First-principles data

[DFT (r2SCAN)] CaIrCoSi₂ in I4̄m2: density of states within about 0.2 eV of the Fermi energy = 0.303 states/eV per atom
[MS-PBEl] Hf₃Ge₂ in P4/mbm, under 5 GPa: density of states within about 0.2 eV of the Fermi energy = 0.678 states/eV per atom
[DFT (r2SCAN)] Gd₃ScO in Pm3̄m, +1.2% isotropic strain within the (001) plane (remark: not the ground state): density of states within about 0.2 eV of the Fermi energy = 0.781 states/eV per atom, spin polarization around the Fermi energy = 17.38 %, largest local spin magnetic moment μ_spin = 7.276 μB, energy difference ΔE with respect to the unstrained lattice = 1.930 meV atom⁻¹, mean in-plane stress (negative in compression) = 1.126 GPa
[DFT (LDA)] Zr₂AlN in R3̄m: density of states within about 0.2 eV of the Fermi energy = 0.363 states/eV per atom, mean magnitude of the group velocity on the Fermi surface = 4.538 10⁵ m/s
[hybrid DFT (HSE06)] Hf₃Au₅ in P4/mmm, (1 1 0) facet, film thickness 7.4 Å: density of states within about 0.2 eV of the Fermi energy = 0.424 states/eV per atom
[DFT-PBEsol] Ru₃Ni₇ in C2/m: density of states within about 0.2 eV of the Fermi energy = 1.696 states/eV per atom, spin polarization around the Fermi energy = -2.60 %, largest local spin magnetic moment μ_spin = 0.313 μB
[rev-vdW-DF2] Hf₃WCN₃ in Amm2: density of states within about 0.2 eV of the Fermi energy = 0.315 states/eV per atom
[WC] Ti₄AlSn in C2/m: density of states within about 0.2 eV of the Fermi energy = 0.784 states/eV per atom
[DFT-PBEsol] RhNiCuGa in F4̄3m: density of states within about 0.2 eV of the Fermi energy = 0.355 states/eV per atom, mean magnitude of the group velocity on the Fermi surface = 4.957 10⁵ m/s, G_VRH = 68.58 GPa, E_VRH = 185.1 GPa, elastic modulus C11 = 248.7 GPa, elastic modulus C12 = 183.7 GPa
[DFT (r2SCAN)] eta-AuSn₄ in Ccce, under uniaxial strain of +3% in the [100] direction, other dimensions fixed: density of states within about 0.2 eV of the Fermi energy = 0.437 states/eV per atom, uniaxial stress (tension positive) = 2.361 GPa
[AM05] Y8Pd in P-62m, -2.4% biaxial strain in the (0001) plane: density of states within about 0.2 eV of the Fermi energy = 1.264 states/eV per atom
[r2SCAN+SOC] MgLaCu₂ in Fm3̄m: density of states within about 0.2 eV of the Fermi energy = 0.818 states/eV per atom, mean magnitude of the group velocity on the Fermi surface = 4.108 10⁵ m/s
[PBEsol+SOC] Sr₂FeO₂F₂ in I4/mmm, -3.6% strain applied along the [110] axis: density of states within about 0.2 eV of the Fermi energy = 0.313 states/eV per atom, largest local spin magnetic moment μ_spin = 2.904 μB, maximum absolute local orbital moment = 0.039 μB
[DFT (r2SCAN)] Ca₂AuMg in P4/mmm: density of states within about 0.2 eV of the Fermi energy = 0.768 states/eV per atom, mean magnitude of the group velocity on the Fermi surface = 5.124 10⁵ m/s
[DFT-PBEsol] MgRhCo₂C in P4/mmm, +1.5% isotropic strain within the (001) plane: density of states within about 0.2 eV of the Fermi energy = 0.653 states/eV per atom, spin polarization around the Fermi energy = -60.29 %, largest local spin magnetic moment μ_spin = 0.531 μB, spin-orbit-induced magnetic anisotropy energy (positive for an easy axis) = -0.043 meV atom⁻¹, magnetocrystalline anisotropy energy per unit volume (positive values favor an easy axis) = -0.597 MJ/m³, mL (most magnetic element) = 0.004 μB
[hybrid DFT (HSE06)] Ca₂WTiO₆ in C2/m: density of states within about 0.2 eV of the Fermi energy = 0.284 states/eV per atom, G_VRH = 81.71 GPa, E_VRH = 215.1 GPa, VRH Poisson's ratio = 0.316, polycrystalline longitudinal elastic wave velocity vl = 7.193 km s⁻¹, polycrystalline shear wave velocity = 3.730 km s⁻¹
[SCAN] Pd₂In₃ in P3̄m1, -2.4% isotropic strain within the (0001) plane: density of states within about 0.2 eV of the Fermi energy = 0.245 states/eV per atom
[EV93] AuAg₄NiSn₂ in Amm2: density of states within about 0.2 eV of the Fermi energy = 0.389 states/eV per atom
[MVS] Pd₂Pt₂Si in Cmmm: density of states within about 0.2 eV of the Fermi energy = 0.470 states/eV per atom
[DFT (r2SCAN)] Cs₂NbCl₄I₂ in I4/mmm, (1 0 0) facet, film thickness 11.6 Å: density of states within about 0.2 eV of the Fermi energy = 1.156 states/eV per atom
[DFT-PBEsol] Ag₄Al₃ in I4mm (remark: doubtful): density of states within about 0.2 eV of the Fermi energy = 0.373 states/eV per atom
[DFT (LDA)] YCu₂As₂ in P3̄m1, (112̄0) facet, film thickness 8.1 Å: density of states within about 0.2 eV of the Fermi energy = 0.485 states/eV per atom
[DFT (r2SCAN)] ordered Ba₀.₅Sr₀.₅Ni₃ in R3̄m, under 4 GPa: density of states within about 0.2 eV of the Fermi energy = 0.808 states/eV per atom
[GW (G₀W₀@PBEsol)] PtAg in Pm3̄m: density of states within about 0.2 eV of the Fermi energy = 1.173 states/eV per atom, mean magnitude of the group velocity on the Fermi surface = 3.239 10⁵ m/s
[mBEEF] beta1-Cu₃Al: density of states within about 0.2 eV of the Fermi energy = 0.254 states/eV per atom, mean magnitude of the group velocity on the Fermi surface = 12.31 10⁵ m/s
[DFT-PBEsol] ordered Ta₀.₈₇₅Nb₀.₁₂₅ in I4/mmm, (1 0 0) facet, film thickness 7.0 Å (remark: doubtful): density of states within about 0.2 eV of the Fermi energy = 1.215 states/eV per atom
[DFT (LDA)] Y₃CuZn₂ in P4/mmm, (1 0 1) facet, film thickness 13.2 Å: density of states within about 0.2 eV of the Fermi energy = 0.996 states/eV per atom
[DFT-PBEsol] CoNiAl₅ in Cm: density of states within about 0.2 eV of the Fermi energy = 0.521 states/eV per atom, G_VRH = 39.24 GPa, E_VRH = 105.8 GPa, VRH Poisson's ratio = 0.347, polycrystalline longitudinal elastic wave velocity vl = 6.173 km s⁻¹, polycrystalline shear wave velocity = 2.984 km s⁻¹
[DFT-PBEsol] Co₂PtTiSi₂ in P4̄m2: density of states within about 0.2 eV of the Fermi energy = 1.106 states/eV per atom
[DFT (LDA)] TiNbSe in P4/nmm: density of states within about 0.2 eV of the Fermi energy = 0.638 states/eV per atom
[DFT-PBEsol] Zr₂AgGa in P4/mmm: density of states within about 0.2 eV of the Fermi energy = 0.824 states/eV per atom, mean magnitude of the group velocity on the Fermi surface = 3.859 10⁵ m/s, G_VRH = 44.59 GPa, E_VRH = 118.9 GPa, elastic modulus C11 = 145.9 GPa, elastic modulus C12 = 99.70 GPa
[LDA (VWN)] MgAl₅ in P6̄2m, using the MgGa₅ cell parameters (remark: doubtful): density of states within about 0.2 eV of the Fermi energy = 0.427 states/eV per atom